With HSE06 hybrid DFT, we obtain for K3NdAc2Se6 in C2/m (remark: 4f levels left out) a calculated VBM–CBM gap of 3.04 eV.
With TM, we obtain for PtPdPb4 in P4/mmm a calculated VBM–CBM gap of 0.00 eV.
Calculations on Li3Pb2USe6 in C2/m with HSE06 hybrid DFT yield a calculated VBM–CBM gap of 1.55 eV.
Calculations on α-P4S3 with r2SCAN-L yield a calculated VBM–CBM gap of 2.66 eV.